Computed values

1. Zn4OTe2S (P-42m): r2SCAN meta-GGA cell volume V 170.4 Å³, number of atoms in the cell 8, volume per atom 21.30 Å³
2. BaSr4Zn2 (Cmmm): r2SCAN meta-GGA cell volume V (14 atoms) 591.6 Å³
3. Hf3SiC (Pm-3m): BEEF-vdW cell volume V (Z = 1) 86.04 Å³, volume per atom 17.21 Å³
4. Mg2SrS3 (P-3m1): r2SCAN meta-GGA cell volume V (Z = 1) 123.7 Å³
5. RuCoNi2Si8 (R3m): SevenNet-0 (machine-learned potential) cell volume V (hexagonal axes) 492.5 Å³, number of formula units Z 3, volume per atom 13.68 Å³
6. Cs3NaCr2Cl9 (P-3m1): r2SCAN+U+rVV10 cell volume V 392.1 Å³, number of formula units Z 1
7. Hf2Zr2CN3 (P4mm): vdW-DF3-opt2 cell volume V (8 atoms) 96.07 Å³
8. Ge2STe3 (Cm): BEEF-vdW cell volume V 464.4 Å³, number of atoms in the cell 12
9. GaAl2PBi2 (Imm2): TM cell volume V 326.7 Å³, number of formula units Z 2, volume per atom 27.23 Å³
10. Al4Se3S2 (C2/m): HSE12s cell volume V 349.4 Å³, number of formula units Z 2
11. SrNi4C2 (Cmmm): r2SCAN meta-GGA cell volume V (Z = 2) 171.4 Å³
12. Ti3H5O (P-3m1): r2SCAN meta-GGA cell volume V (18 atoms) 140.2 Å³
13. B2 MgLu: PET-OMat-S (machine-learned potential) cell volume V 51.76 Å³, number of atoms in the cell 2
14. In5Al3As4Sb4 (R3m): DFT-LDA cell volume V (hexagonal axes) 1372 Å³, number of formula units Z 3, volume per atom 28.57 Å³
15. LaNiIn3Sn (Cmcm): r2SCAN meta-GGA cell volume V 557.0 Å³, number of atoms in the cell 24
16. HfTaNbC3 (P3m1): DFT (PBEsol) cell volume V (Z = 1) 68.14 Å³, volume per atom 11.36 Å³